Simulation summary

Calculations on AuMgBaK3 [P4/nmm] with r2SCAN yield a volume of the unit cell (12 atoms) of 637.9 Å³.
Calculations on Hf2S2SeTe [Pm] with rev-vdW-DF2 yield a cell volume V of 150.0 Å³ and a number of formula units Z of 1.